## CdCrO4 in I41/a
r2SCAN results
total magnetic moment per formula unit: 0.00 μB

## Ti-Ni compound Ti2Ni3 in I4/mmm
r2SCAN results
magnetic moment: 0.00 μB per formula unit

## Hg2CdF8 in P-1
r²SCAN+rVV10 results
total magnetic moment per formula unit: 0.00 μ_B

## Nb-Cr-In compound Nb3Cr2In in Pmma
r2SCAN results
total magnetic moment: 0.00 μB/formula unit

## Hf-Nb-Mn compound Hf2NbMn3 in R-3m
optB86b-vdW results
remark: another spin order may be lower
net moment: 2.02 μB/formula unit

## Ti2MnFeIr2Al2 in P-4m2
HSE06 results
remark: doubtful: the run may have ended in a false, metastable or unconverged electronic or spin state
total magnetization: 1.00 μB per formula unit

## Cu2InBSe4 in I-4
r2SCAN results
total spin moment: 0.00 μB/formula unit

## cubic perovskite cesium manganese chloride
r²SCAN+U+rVV10 results
total magnetic moment per formula unit: 0.00 μB

## SrSi2O5 in Pmn21
r²SCAN+rVV10 results
net moment per formula unit: 0.00 μB

## BaZnAs (barium zinc arsenide) in Immm
r2SCAN results
magnetic moment per formula unit: 0.00 μB

## MgSi8N10 in C2/m
r2SCAN results
total spin moment: 0.00 μB per formula unit

## WMoSe4 in R3m
HSE06+D3 results
net moment per formula unit: 0.00 μB

## AlTiN (aluminum titanium nitride) in P3m1
r2SCAN results
net magnetic moment: 0.00 μB/formula unit

## Li2MgS2 (lithium magnesium sulfide) in P-3m1
r²SCAN+rVV10 results
total spin moment: 0.00 μB per formula unit

## AgLiMn2O4 (silver lithium manganese oxide) in Pmm2
PBE results
remark: another spin order may be lower
magnetic moment: 7.86 μB/formula unit

## Lu2Ni2I in P63/mmc
r2SCAN results
magnetic moment: 0.00 μB/formula unit